First-principles data

Q: What does HSE06 give for Bi2ScRhO6 [P21/c]?
A: The calculated smallest direct band-gap energy Eg,dir is 3.16 eV, the calculated fundamental gap including spin–orbit effects is 2.47 eV and the calculated direct gap Eg,dir with spin-orbit coupling included is 2.77 eV.

Task: estimate the r²SCAN result for Ca3Cs4F10 [I4/mmm].
Answer: optical dielectric constant calculated with r2SCAN 2.25